La2Cu3Si3 (space group Amm2) by DFT-r2SCAN => energy above the convex hull 3 meV atom⁻¹, cohesion energy 4.83 eV atom⁻¹, N(E_F) 0.35 per eV per atom, bare electronic specific heat coefficient γ 6.56 mJ/(mol K²), D_calc 6.14 g cm⁻³
Sr4CaPd2 (space group Ima2) by DFT-r2SCAN => energy above the convex hull 86 meV atom⁻¹, cohesion energy 2.83 eV atom⁻¹, N(E_F) 0.54 per eV per atom, bare electronic specific heat coefficient γ 8.89 mJ/(mol K²), D_calc 3.73 g cm⁻³